orthorhombic intermetallic Ti3Mo3Al4 (Amm2); MACE-MPA-0 (machine-learned potential); conventional cell volume (Z = 2) 317.3 Å³; volume per atom 15.87 Å³
tetragonal Na2PSe4Tl (I-42m); BEEF-vdW; unit cell volume 478.5 Å³; number of atoms in the cell 16
monoclinic GeSi2 (C2/m); GGA-PBEsol; unit cell volume 503.7 Å³; number of atoms in the cell 24
LaMgZn2 (Cmcm); GGA-PBEsol; cell volume 350.4 Å³; number of formula units Z 4